First-principles data

- Lu2Ni2O5 in Pbam, no. 55: r2SCAN magnetic moment 0.00 μB per formula unit
- WHg7As16 in P1, no. 1: r2SCAN+rVV10 (remark: the magnetic order is undecided) magnetic moment 0.00 μB per formula unit
- Ag2MnO4Cl in P4/nmm: r2SCAN+rVV10 magnetic moment 0.00 μB per formula unit
- BaPtAlSi2 in I4mm, no. 107: r2SCAN magnetic moment 0.00 μB per formula unit
- Ca8TaNb7O24(O2)4 in P1, no. 1: r2SCAN magnetic moment 0.00 μB per formula unit
- Sr2Cu2O5 in Pnma, no. 62: r2SCAN+U magnetic moment 0.00 μB per formula unit
- NaZnZr2F11 in C2/m, no. 12: r2SCAN magnetic moment 0.00 μB per formula unit
- Cd3Mn2SeTe4 in I-4m2, no. 119: CAM-B3LYP (remark: not the ground state) magnetic moment 10.0 μB per formula unit